Simulation summary

crystal	symmetry	method	result
ordered Sn0.75Ge0.25Te	#160	r²SCAN+rVV10	volume of the conventional unit cell (hexagonal axes, 24 atoms) 748.3 Å³
HfMo2Al4	#139	r2SCAN	volume of the conventional unit cell 227.2 Å³; number of atoms in the cell 14
La2Zn2GeSn	#187	HSE06	volume of the conventional unit cell 149.2 Å³; number of formula units Z 1
Ag2GeSSe2	Imm2	PET-MAD-S 1.6 (machine-learned potential)	volume of the conventional unit cell 291.2 Å³; number of formula units Z 2
Fe2CuCo2Pt4	#12	PBEsol	volume of the conventional unit cell (18 atoms) 233.4 Å³
LaIrZn	#74	r2SCAN	volume of the conventional unit cell 230.7 Å³; number of formula units Z 4; volume per atom 19.22 Å³
In3Ga2P4As	#160	PBE	volume of the conventional unit cell (hexagonal axes) 743.9 Å³; number of formula units Z 3; volume per atom 24.80 Å³
Sc4GaN5	Immm	PBEsol	volume of the conventional unit cell 216.8 Å³; number of formula units Z 2
MgZn2O3	#156	r2SCAN	volume of the conventional unit cell (Z = 2) 142.2 Å³; volume per atom 11.85 Å³
Cd3MgSe4	#160	PET-OMat-S (machine-learned potential)	volume of the conventional unit cell (hexagonal axes) 699.4 Å³; number of formula units Z 3
KRuAs	#129	r2SCAN	volume of the conventional unit cell 178.7 Å³; number of formula units Z 2
La2InSn3Al4	#38	LDA	volume of the conventional unit cell (20 atoms) 469.5 Å³; volume per atom 23.47 Å³
La2PtS	#166	r2SCAN	volume of the conventional unit cell (hexagonal axes, 12 atoms) 326.4 Å³
GaHfSe3	#194	r²SCAN+rVV10	volume of the conventional unit cell 497.6 Å³; number of formula units Z 4
GeO2 (germanium oxide)	#46	r2SCAN	volume of the conventional unit cell 461.3 Å³; number of atoms in the cell 24
NaCu2F8	#12	r2SCAN	volume of the conventional unit cell (22 atoms) 283.6 Å³; volume per atom 12.89 Å³
HfZrRh	#63	r2SCAN	volume of the conventional unit cell (12 atoms) 226.9 Å³; volume per atom 18.91 Å³
Mg2Al7	#162	r2SCAN	volume of the conventional unit cell 155.5 Å³; number of atoms in the cell 9
AlSe (aluminum monoselenide)	#225	SevenNet-l3i5 (machine-learned potential)	volume of the conventional unit cell (8 atoms) 162.2 Å³
Y2TeS	#194	PET-MAD-S 1.6 (machine-learned potential)	volume of the conventional unit cell 199.7 Å³; number of formula units Z 2; volume per atom 24.96 Å³
TaSe5	#63	r²SCAN+rVV10	volume of the conventional unit cell 595.9 Å³; number of formula units Z 4; volume per atom 24.83 Å³
Ga2AlAs3	#186	HSE06	volume of the conventional unit cell 275.4 Å³; number of atoms in the cell 12
Ta2MoS6	#8	optB86b-vdW	volume of the conventional unit cell 337.0 Å³; number of atoms in the cell 18
rock-salt barium monoxide	#225	PET-MAD-S 1.6 (machine-learned potential)	volume of the conventional unit cell (8 atoms) 170.1 Å³